First-principles data

When tetragonal Pd₄Se (palladium selenide) (P-42₁c) is calculated with anisotropic Eliashberg theory in r²SCAN, the superconducting transition temperature from anisotropic Eliashberg theory in r2SCAN, including any correction for spin-orbit coupling is 0.0 K. We ran r²SCAN+rVV10 shifted to the HSE06 gap on LiPdPaS3 (Cmcm) and found that its calculated offset of the absorption onset above the band gap is 0.45 eV, its direct absorption onset at α = 10 μm⁻¹ is 2.10 eV, its direct contribution to the absorption coefficient at 589 nm is 11 per μm and its η_max of an ideal 0.5 μm thick solar cell (direct transitions only) is 17.1 %. We ran DFT-r2SCAN on monoclinic Zr₂Cr₄Ni₃C₃ (zirconium chromium nickel carbide) (C2/c) and found that its avg. Bader charge (Zr) is 1.77 e, its avg. Bader charge (Cr) is 0.95 e, its avg. Bader charge (Ni) is -0.78 e and its avg. Bader charge (C) is -1.67 e. We ran DFT-r2SCAN on orthorhombic CaAuInGa intermetallic (Cmc2₁) and found that its interband ε2 at 0.5 eV is 34, its interband ε2 at 0.75 eV is 42, its interband ε2 at 1 eV is 33, its interband ε2 at 1.25 eV is 29, its interband ε2 at 1.5 eV is 24 and its interband ε2 at 2 eV is 19. When rhombohedral RhCo₄ intermetallic (R-3m) is calculated with DFT-PBEsol, the minimum optical phonon frequency ω_min at the Γ point (imaginary modes negative) is 87.60 cm⁻¹. When rhombohedral Ta₅C₂Ge₂Sn (R3m) is calculated with PET-MAD-S 1.6 (machine-learned potential), the minimum optical phonon frequency ω_min at the Γ point (imaginary modes negative) is -38.97 cm⁻¹. When monoclinic zirconium(IV) iodide (C2/c) is calculated with r²SCAN+rVV10, the E_hull is 0.0 meV atom⁻¹, the atomization energy per atom is 3.42 eV per atom, the volumetric mass density is 4.88 g/cm^3 and the formation energy E_f calculated with spin–orbit coupling (SOC) is -1.045 eV per atom. Experimentally, ZrI4 (cubic, Pa-3) has a formation enthalpy of -488.7 kJ/mol (298 K). Experimentally, ZrI4 (phase not stated) has a cohesive energy of 3.13 eV per atom (heats of formation) and a density of 4.85 g/cm³ (cubic). When p-type carriers in hexagonal calcium zinc oxysulfide (P6₃mc) is calculated with r²SCAN + spin-orbit coupling, the 600 K Seebeck coefficient when doped to 1e+18 carriers per cubic centimeter is 662 μV/K, the 600 K Seebeck coefficient when doped to 1e+19 carriers per cubic centimeter is 465 μV/K, the 600 K Seebeck coefficient when doped to 1e+20 carriers per cubic centimeter is 272 μV/K and the 600 K Seebeck coefficient when doped to 1e+21 carriers per cubic centimeter is 112 μV/K. When tetragonal Sc₄MgCu₅ intermetallic (P4/mmm) is calculated with DFT-r2SCAN, the unscreened plasma energy of the conduction electrons is 4.94 eV, the minimum principal-axis bare plasma energy ħω_p,min is 4.69 eV, the lowest plasmon energy is 12.92 eV, the plasmonic figure of merit −ε′/ε″ at 633 nm is 0.44, the total solar absorptance of an opaque surface is 38 % and the T_vis of a 10 nm film is 44 %. When orthorhombic SnZn₂GeN₄ (Pmn2₁) is calculated with DFT-r2SCAN, the elastic modulus c11 is 311 GPa, the elastic modulus c12 is 118 GPa, the elastic modulus c13 is 89.2 GPa, the elastic modulus c22 is 283 GPa, the elastic modulus c23 is 93.4 GPa and the elastic modulus c33 is 329 GPa. We ran DFT-r2SCAN on hexagonal HfAuZn intermetallic (P6₃/mmc) and found that its density of states at the Fermi energy including spin-orbit interaction is 0.51 per eV per atom. When p-type carriers in trigonal CaZn₂P₂ (calcium zinc phosphide) (P-3m1) is calculated with r²SCAN + spin-orbit coupling (remark: The undoped crystal's own electrons and holes change the coefficient by 10 μV/K or more up to 10¹⁸ per cm³ at 900 K, and the second set's often at heavier doping and lower temperature too. Those values hang on the gap, and on giving electrons and holes the same relaxation time. r2SCAN usually makes a gap too narrow. HSE06 gives these bands a gap of 1.51 eV), the (S²σ/τ)_max at T = 300 K subject to abs(S) ≥ 100 μV/K is 7.5 ×10¹⁰ W/(m K² s). We ran DFT-PBEsol on rhombohedral LiYS₂ (lithium yttrium sulfide) (R-3m) and found that its calculated minimum direct band gap is 2.804 eV. We ran DFT-PBEsol on rhombohedral Hf₃CN (R3m) (remark: doubtful: the average over energy may be far from the value at the Fermi level itself, and can even change the other way) and found that its density of states within about 0.2 eV of the Fermi energy is 0.624 states/eV per atom. When orthorhombic HgZnNi₂F₈ (mercury zinc nickel fluoride) (Cmmm) is calculated with r²SCAN+U, the main component Vzz of the EFG tensor at Zn is 2.35 ×10²¹ V/m², the (Vxx − Vyy)/Vzz at the Zn site is 0.63, the Zn NQCC (absolute value) is 6.93 MHz, the Zn NQR frequency ν_NQR (highest line) is 1.95 MHz and the main component Vzz of the EFG tensor at Ni is -2.73 ×10²¹ V/m². We ran r²SCAN+U on monoclinic Rb₇Fe₂O₈ (rubidium iron oxide) (P2₁/c) and found that its net magnetization is 0.24 T. We ran DFT-r2SCAN on tetragonal V₃Cr₂Rh intermetallic (P4/mmm) and found that its Drude plasma frequency is 3.52 eV, its RMS Fermi velocity is 2.59 ×10⁵ m/s, its electrical resistivity times electron MFP is 13.0 ×10⁻¹⁶ Ω m², its lowest plasma frequency ωp is 3.39 eV, its largest intraband plasma frequency is 3.59 eV and its resistivity scaling figure of merit ρλ for the best axis is 12.5 ×10⁻¹⁶ Ω m². When tetragonal strontium nickel molybdate (I4/m) is calculated with r²SCAN+U shifted to the HSE06 gap, the direct absorption onset at α = 1 μm⁻¹ is 3.64 eV, the calculated offset of the absorption onset above the band gap is 0.19 eV, the direct absorption onset at α = 10 μm⁻¹ is 3.83 eV, the direct contribution to the absorption coefficient at 589 nm is 0.00 per μm and the η_max of an ideal 0.5 μm thick solar cell (direct transitions only) is 0.7 %. When orthorhombic HgVS₂ (mercury vanadium sulfide) (Pmc2₁) (spins ferromagnetic) is calculated with DFT (LDA) (remark: doubtful: it includes the strain energy of another functional's geometry), the formation enthalpy is -0.84 eV per atom. When trigonal CsZnPuCl₆ (cesium zinc plutonium chloride) (P312) is calculated with r²SCAN+U, the main component Vzz of the EFG tensor at Cs is -5.50 ×10²¹ V/m², the (Vxx − Vyy)/Vzz at the Cs site is 0.06, the Cs NQCC (absolute value) is 0.456 MHz, the Cs NQR frequency ν_NQR (highest line) is 0.098 MHz, the main component Vzz of the EFG tensor at Zn is -0.40 ×10²¹ V/m² and the (Vxx − Vyy)/Vzz at the Zn site is 0.71. When rhombohedral Sc₂₉S₃₅ (scandium sulfide) (R-3) is calculated with r²SCAN+rVV10, the calculated bandgap is 0.00 eV. We ran DFT-r2SCAN on tetragonal ScZr₂In intermetallic (I4/mmm) and found that its first-neighbor distance r(Sc–In) is 3.09 Å and its closest Zr–Zr contact distance is 3.09 Å. We ran HSE12 on orthorhombic AlCaNO (Pca2₁) and found that its calculated minimum direct band gap is 3.920 eV. We ran r²SCAN+rVV10 on monoclinic C₅H₇Br₃N₂ (P2₁/c) and found that its 4p orbital population per Br atom (occupied states) is 5.2 and its barycentre of the filled part of the Br 4p band referenced to the valence band edge Ev is -1.88 eV.